First-principles data

r2SCAN meta-GGA predicts that BaRu(AsO4)2 (P-3) (remark: without LO-TO splitting) has a highest zone-center phonon frequency of 896 cm⁻¹. r2SCAN meta-GGA predicts that Mg$_{5}$Ag (P-62m) has a permittivity at 633 nm (ε1) of -36 and a permittivity at 633 nm (ε2) of 18. r2SCAN meta-GGA predicts that UHfNb$_{2}$C$_{4}$ (R3m) has a calculated band gap of 0.00 eV. r2SCAN+rVV10 gives C$_{14}$H$_{16}$CoN$_{6}$O$_{4}$S$_{2}$ (P-1) a shear modulus of 7.6 GPa, a Young's modulus of 19.5 GPa, a Poisson ratio of 0.29, a density of 1.71 g/cm³, a hydrostatic bulk modulus of 14.4 GPa and a universal anisotropy index of 2.5. r2SCAN+rVV10 predicts that La$_{4}$SiAsSe$_{2}$ (P2/m) has a nearest neighbours (La–Si) of 3.02 Å, a nearest neighbours (La–As) of 3.05 Å and a nearest neighbours (La–Se) of 3.11 Å. r2SCAN meta-GGA gives Fe$_{2}$NbGe (Fm-3m) a unscreened plasma energy of free electrons of 3.72 eV, a lowest plasmon of 16.67 eV, a sunlight absorbed by an opaque piece of 46 %, a daylight through a 10 nm film of 22 % and a mean interband ε2 from 800 to 2500 nm of 24. r2SCAN+rVV10 gives TaSi$_{2}$(0001) [P6$_{4}$22]/MoTe$_{2}$(0001) [P6$_{3}$/mmc] a shortest distance across of 2.81 Å and an interface dipole of -0.05 eV. r2SCAN meta-GGA gives Y2ZrAs3 (I4/mmm) a states at the Fermi level per eV per atom of its element (Y 4d) of 0.27, a states at the Fermi level per eV per atom of its element (Zr 4d) of 0.75, a states at the Fermi level per eV per atom of its element (As 4s) of 0.004 and a states at the Fermi level per eV per atom of its element (As 4p) of 0.095. r2SCAN meta-GGA predicts that the (010) surface of EuAuIn4 (Cmcm) (ending in half a plane of In over In) has a surface energy of 0.80 J/m². r2SCAN+rVV10 gives C$_{16}$H$_{15}$NO$_{3}$ (P-1) a field gradient Vzz (N) of -10.9 ×10²¹ V/m², a field gradient's asymmetry (N) of 0.06, a quadrupole coupling size (N) of 5.41 MHz and a highest NQR line (N) of 4.14 MHz. r2SCAN meta-GGA gives Eu$_{2}$W$_{3}$O$_{12}$ (C2/c) a calculated least direct gap of 0.64 eV and a calculated band gap with spin-orbit coupling of 0.64 eV. r2SCAN meta-GGA predicts that YZrPd$_{4}$Al$_{2}$ (P-6m2) has a bulk modulus of 131 GPa. r2SCAN0 gives Sr2ZnSi2O7 (P-421m) a calculated band gap of 6.94 eV. r2SCAN meta-GGA predicts that Hf$_{2}$ZrInN (P4/mmm) has an absorption of a small sphere in water (400 to 700 nm) of 10 μm²/μm³ and an absorption of a small sphere in water (700 to 1350 nm) of 6.1 μm²/μm³. r2SCAN+rVV10 with HSE06 band edges predicts that HfO$_{2}$(001) [P4$_{2}$/nmc] deposited on AgTaF$_{6}$(001) [P4$_{2}$/mcm] has a valence offset (film less substrate) of 0.09 eV and a conduction offset (film less substrate) of 1.19 eV. r2SCAN meta-GGA gives KLaSi(CN$_{2}$)$_{4}$ (P2$_{1}$2$_{1}$2) a nearest neighbours (C–N) of 1.18 Å, a nearest neighbours (Si–N) of 1.71 Å, a nearest neighbours (La–N) of 2.54 Å and a nearest neighbours (K–N) of 2.90 Å.